Computed values

## CaGa2TeO6 (space group C2/c, monoclinic)
r2SCAN results
electron mass (at 20° from c): 0.76 m_e
electron mass (along b): 4.0 m_e
electron mass (at 20° from the normal to the bc plane): 5.0 m_e

## DyPd2Si2 (space group I4/mmm, tetragonal)
r2SCAN results
plasma energy: 5.6 eV
root mean square Fermi speed: 0.70 ×10⁶ m/s
states of both spins at Fermi level: 0.41 per eV per atom
electron phonon coupling lambda: 0.39
transport electron phonon coupling: 0.41
phonon energy below which half of the transport coupling lies: 13 meV